Simulation summary

crystal, space group, functional, formation energy per atom [eV per atom], lab value
Ga2Ti2O7, "I4/m, no. 87", r2SCAN, -2.75, -
Ag2GeS3, Cmc21, revPBE+D3, -0.20, "formation enthalpy = -198 kJ/mol (298 K, EMF)"
Eu3WO6Cl3, P63/m, r2SCAN, -2.77, -
Heusler Rh2MnGe, -, r2SCAN, -0.57, -
EuBiO2I, P21/m, r2SCAN, -1.97, -
Rb2MnP2S6, P21/c, r²SCAN+rVV10, -0.95, -
Y13Sc3, "Amm2, no. 38", r2SCAN, 0.03, -
ScHfPd6, "P4/mmm, no. 123", r2SCAN, -0.90, -
LiGe3AsTe5, R3m, HSE06+D3, -0.21, -
Ba2Sr2Sb2S, "I4/mmm, no. 139", r²SCAN+rVV10, -1.58, -
Be3SiO5, P21, r2SCAN, -2.93, -
LaGaSe3, "C2/m, no. 12", r²SCAN+rVV10, -1.47, -
Ca2CdAs2, "Cmc2_1, no. 36", r²SCAN+rVV10, -1.12, -
Cu7Ag, "I4/mmm, no. 139", r2SCAN, 0.06, -
Tl2VF4, "I4/mmm, no. 139", r2SCAN, -2.41, -
La2Cu4AgAl3, "P-4m2, no. 115", r2SCAN, -0.31, -